Calculations on Hf₂N₃Y (space group No. 164) with r2SCAN, harmonic, at constant volume yield a harmonic heat capacity CV at 298 K (r2SCAN) of 119.4 J/(mol K).

With r2SCAN, harmonic, at constant volume, we obtain for AlB₂BiO₆ (space group No. 148) a harmonic heat capacity CV at 298 K (r2SCAN) of 155 J/(mol K).

With r2SCAN+rVV10, harmonic, at constant volume, we obtain for Ca6Zn2In (space group P-62m) a harmonic heat capacity CV at 298 K (r2SCAN) of 217.8 J/(mol K).

Calculations on MoN₂Ti₄ (space group No. 139) with r2SCAN, harmonic, at constant volume yield a harmonic heat capacity CV at 298 K (r2SCAN) of 142.1 J/(mol K).

With r2SCAN+rVV10, harmonic, at constant volume, we obtain for CuAu-I ordered In₀.₅Ga₀.₅As a harmonic heat capacity CV at 298 K (r2SCAN) of 47.0 J/(mol K).

With r2SCAN+rVV10, harmonic, at constant volume, we obtain for K6PbSe4 (space group P63mc) a harmonic heat capacity CV at 298 K (r2SCAN) of 268 J/(mol K).

Calculations on Zn3TeO6 (space group R3) with r2SCAN, harmonic, at constant volume yield a harmonic heat capacity CV at 298 K (r2SCAN) of 192 J/(mol K).

Calculations on CaH₆Pt (space group No. 216) with r2SCAN, harmonic, at constant volume yield a harmonic heat capacity CV at 298 K (r2SCAN) of 88.0 J/(mol K).

With r2SCAN, harmonic, at constant volume, we obtain for Ti2VC3 (space group P-3m1) a harmonic heat capacity CV at 298 K (r2SCAN) of 102.0 J/(mol K).

With r2SCAN, harmonic, at constant volume, we obtain for NSY₂ (space group No. 166) a harmonic heat capacity CV at 298 K (r2SCAN) of 88.0 J/(mol K).

Experiment gives CaAl2O4 (P21/c) a heat capacity of 118 J/(mol K) (powder, 298 K, adiabatic calorimetry). Calculations on CF-type calcium monoaluminate (CaAl2O4) with r2SCAN, harmonic, at constant volume yield a harmonic heat capacity CV at 298 K (r2SCAN) of 120.4 J/(mol K).

Calculations on β-tellurium(VI) oxide (TeO3) with r2SCAN+rVV10, harmonic, at constant volume yield a harmonic heat capacity CV at 298 K (r2SCAN) of 70.4 J/(mol K).

Calculations on Sc5Ta2N8 (space group C2/m) with r2SCAN, harmonic, at constant volume yield a harmonic heat capacity CV at 298 K (r2SCAN) of 278 J/(mol K).

Calculations on AcCdOP (space group No. 129) with r2SCAN, harmonic, at constant volume yield a harmonic heat capacity CV at 298 K (r2SCAN) of 90.8 J/(mol K).

Calculations on BeGeN₂ (space group No. 33) with r2SCAN, harmonic, at constant volume yield a harmonic heat capacity CV at 298 K (r2SCAN) of 58.0 J/(mol K).

Calculations on PbSe₂ (lead diselenide) (space group No. 227) with r2SCAN, harmonic, at constant volume yield a harmonic heat capacity CV at 298 K (r2SCAN) of 72.9 J/(mol K).

Calculations on YB₄ (yttrium tetraboride) (space group No. 127) with r2SCAN, harmonic, at constant volume yield a harmonic heat capacity CV at 298 K (r2SCAN) of 71.0 J/(mol K).

Calculations on AsCuSr (space group No. 194) with r2SCAN, harmonic, at constant volume yield a harmonic heat capacity CV at 298 K (r2SCAN) of 72.0 J/(mol K).

With r2SCAN, harmonic, at constant volume, we obtain for SrMo2O4(PO4)2 (space group P21/c) (element: Sr) a harmonic heat capacity CV at 298 K (r2SCAN) of 284 J/(mol K).

With r2SCAN, harmonic, at constant volume, we obtain for Cu₅Ga₃Sc₂ (space group No. 166) a harmonic heat capacity CV at 298 K (r2SCAN) of 236 J/(mol K).

Calculations on IrZn₅ (space group No. 156) (element: Zn) with r2SCAN, harmonic, at constant volume yield a harmonic heat capacity CV at 298 K (r2SCAN) of 143.4 J/(mol K).

Calculations on HLaO₃Si (space group No. 190) with r2SCAN, harmonic, at constant volume yield a harmonic heat capacity CV at 298 K (r2SCAN) of 93.0 J/(mol K).

Calculations on AgSbO₃ (silver metaantimonate) (space group No. 216) with r2SCAN, harmonic, at constant volume yield a harmonic heat capacity CV at 298 K (r2SCAN) of 97.5 J/(mol K).

Calculations on Cu₂Se₅Sr₂Zr (space group No. 12) with r2SCAN+rVV10, harmonic, at constant volume yield a harmonic heat capacity CV at 298 K (r2SCAN) of 240 J/(mol K).

With r2SCAN+rVV10, harmonic, at constant volume, we obtain for AgI₆Ta (space group No. 148) (element: Ag) a harmonic heat capacity CV at 298 K (r2SCAN) of 196.0 J/(mol K).

Calculations on Be₄O₇Pb₂ (space group No. 186) with r2SCAN, harmonic, at constant volume yield a harmonic heat capacity CV at 298 K (r2SCAN) of 212 J/(mol K).

Calculations on Al₂CuNaTe₄ (space group No. 121) (element: Cu) with r2SCAN+rVV10, harmonic, at constant volume yield a harmonic heat capacity CV at 298 K (r2SCAN) of 187.2 J/(mol K).

With r2SCAN, harmonic, at constant volume, we obtain for GaNV₂ (space group No. 194) a harmonic heat capacity CV at 298 K (r2SCAN) of 82.0 J/(mol K).

Experiment gives BeCl2 (phase not stated) a heat capacity of 62.4 J/(mol K) (298 K). With r2SCAN+rVV10, harmonic, at constant volume, we obtain for α-beryllium dichloride (BeCl2) a harmonic heat capacity CV at 298 K (r2SCAN) of 60.9 J/(mol K).

With r2SCAN+rVV10, harmonic, at constant volume, we obtain for Sb2Te2S (space group R-3m) a harmonic heat capacity CV at 298 K (r2SCAN) of 121.5 J/(mol K).

With r2SCAN, harmonic, at constant volume, we obtain for BiHf₂LuPt₃Sn₂ (space group No. 20) a harmonic heat capacity CV at 298 K (r2SCAN) of 216.9 J/(mol K).

With r2SCAN, harmonic, at constant volume, we obtain for KSi2O3N (space group P6322) a harmonic heat capacity CV at 298 K (r2SCAN) of 113.4 J/(mol K).